* tetragonal Pt4Se in P-421c, #114: PBEsol cell volume 158.3 Å³, number of formula units Z 2
* orthorhombic PdNi2CuIn2 in Cmmm, #65: r2SCAN conventional cell volume (Z = 2) 204.5 Å³
* monoclinic Ca2Au3Ga in Cm, #8: BEEF-vdW cell volume (Z = 2) 279.0 Å³, volume per atom 23.25 Å³
* Si2AsP in Cm: PET-OMat-S+D3(BJ) (machine-learned potential) cell volume 500.5 Å³, number of formula units Z 6
* monoclinic KCu3S2 in C2/m, #12: vdW-DF2 (remark: it relaxed far from the starting structure) cell volume V (Z = 4) 500.6 Å³
* TbFeO3 in Pnma: r2SCAN+U cell volume V (Z = 4) 227.0 Å³
* tetragonal CaTiIrAl in P-42m, #111: PET-OMAD-S (machine-learned potential) unit cell volume (16 atoms) 265.8 Å³, volume per atom 16.61 Å³
* rhombohedral Ti3N in R-3c, #167: PBEsol unit cell volume (hexagonal axes) 322.2 Å³, number of formula units Z 6, volume per atom 13.43 Å³
* orthorhombic HfTiSi4 in Amm2, #38: PBEsol unit cell volume 180.0 Å³, number of formula units Z 2
* NaBaZr2O6 in P4/mmm: SevenNet-0 (machine-learned potential) volume of the conventional unit cell (Z = 1) 151.2 Å³, volume per atom 15.12 Å³
* hexagonal AlTi2V2N3 in P63/mmc, #194: r2SCAN+rVV10 conventional cell volume (16 atoms) 171.0 Å³
* cubic Ni3Ga4Ge4 in P-43m, #215: r2SCAN cell volume V 172.4 Å³, number of atoms in the cell 11
* NiAgPd3Al in P-6m2: EAM (force field) conventional cell volume 91.19 Å³, number of atoms in the cell 6
* rhombohedral MnGaAl2Sb3Se in R3m, #160: HSE06 volume of the unit cell (hexagonal axes) 684.5 Å³, number of formula units Z 3, volume per atom 28.52 Å³
* tetragonal LiAlGe in P4/nmm, #129: PW91 unit cell volume 111.1 Å³, number of formula units Z 2
* tetragonal BaLuTe2 in P4/mmm, #123: r2SCAN conventional cell volume (Z = 1) 140.1 Å³
* tetragonal Li2TaNbO6 in I4mm, #107: BLYP cell volume V 262.3 Å³, number of formula units Z 2, volume per atom 13.12 Å³
* ZrSSe in P2/m: PBE+D3(BJ) (remark: doubtful) unit cell volume (6 atoms) 138.9 Å³
* cubic LaC6 in Pm-3m, #221: r2SCAN cell volume 74.57 Å³, number of formula units Z 1, volume per atom 10.65 Å³
* monoclinic K2Ag2MgBr6 in C2/m, #12: r2SCAN+rVV10 cell volume V (Z = 2) 658.7 Å³
* orthorhombic SrSi6N8 in Imm2, #44: HSE06 unit cell volume (30 atoms) 351.3 Å³
* monoclinic (SClF2)(AsF6) in P21, #4: r2SCAN+D4 cell volume 329.6 Å³, number of formula units Z 2, volume per atom 14.98 Å³
* triclinic Ti8FeCo3In4 in P1, #1: PET-OMAD-S (machine-learned potential) conventional cell volume (16 atoms) 259.5 Å³
* monoclinic Mo3PtS7Te in Pm, #6: GFN1-xTB (tight binding) (remark: doubtful: it relaxed to a cell whose proportions differ from the given one's by over 8%) unit cell volume 225.2 Å³, number of atoms in the cell 12, volume per atom 18.77 Å³
* monoclinic PtPdGeSi in Pm, #6: SevenNet-l3i5 (machine-learned potential) unit cell volume 128.6 Å³, number of atoms in the cell 8
* LiGdMgSiO4F2 in I41/acd: HSE06 unit cell volume (Z = 16) 1797 Å³
* orthorhombic Mg6Rh5Cu in Immm, #71: r2SCAN unit cell volume 354.0 Å³, number of atoms in the cell 24
* tetragonal MoCrNi14 in P4/mmm, #123: r2SCAN volume of the unit cell (Z = 1) 174.6 Å³
* SrMg2As2O8 in R-3: r2SCAN unit cell volume (hexagonal axes) 472.6 Å³, number of formula units Z 3
* ZrSb4O12 in I4/mmm: r2SCAN volume of the unit cell 436.9 Å³, number of formula units Z 2, volume per atom 12.85 Å³
* NiBiAsO5 in P-1: PBE+U unit cell volume 218.4 Å³, number of formula units Z 2, volume per atom 13.65 Å³
* antifluorite potassium selenide in Fm-3m, #225: r2SCAN unit cell volume (Z = 4) 453.7 Å³, volume per atom 37.81 Å³